Computed values

1. tetragonal MgCu2HfTe4 [I-42m]: r2SCAN volume of the unit cell 478.2 Å³, number of formula units Z 2
2. Cr3Si-type Nb3Rh: PBEsol volume of the unit cell 133.2 Å³, number of atoms in the cell 8
3. rhombohedral InBAsBi [R3m]: PBE+D3(BJ) volume of the unit cell (hexagonal axes) 262.7 Å³, number of atoms in the cell 12
4. tetragonal BeOsGe [I4mm]: N12 volume of the unit cell (Z = 2) 71.60 Å³
5. tetragonal Fe2SSe [P4mm]: rev-vdW-DF2 volume of the unit cell 67.91 Å³, number of atoms in the cell 4
6. cubic PtCuZnAl [F-43m]: r2SCAN volume of the unit cell 217.1 Å³, number of atoms in the cell 16
7. monoclinic PbZr2O6 [P2_1/c]: r2SCAN volume of the unit cell (36 atoms) 443.5 Å³, volume per atom 12.32 Å³
8. tetragonal LiH4WNS4 [I-4]: LDA volume of the unit cell 339.6 Å³, number of formula units Z 2
9. tetragonal HfTiSiGeO8 [I-4m2]: MACE-MPA-0 (machine-learned potential) volume of the unit cell 261.8 Å³, number of atoms in the cell 24, volume per atom 10.91 Å³
10. trigonal MgCd2SSe2 [P3m1]: PET-MAD-S 1.6 (machine-learned potential) volume of the unit cell (Z = 1) 127.2 Å³, volume per atom 21.20 Å³
11. tetragonal MgIBr [I4_122]: r2SCAN volume of the unit cell 1048 Å³, number of atoms in the cell 24
12. tetragonal Ca2ZrPd9 [P4/mmm]: r2SCAN volume of the unit cell 200.9 Å³, number of formula units Z 1, volume per atom 16.74 Å³